Compound; Space group; Method; Result
monoclinic potassium hexaiodotechnetate(IV); #14; r2SCAN+rVV10; "electron mass parallel to the b-axis 1.1 mₑ; effective electron mass in the a direction 1.3 mₑ"
FePdF6; R-3; r2SCAN+U; "m_e* in the ab plane 1.8 mₑ; c-axis electron effective mass 1.6 mₑ"